With r2SCAN, we obtain for Na2SeO4 [Fddd] a nearest-neighbour bond length d(Se–O) of 1.65 angstrom and a nearest-neighbour bond length d(Na–O) of 2.32 angstrom.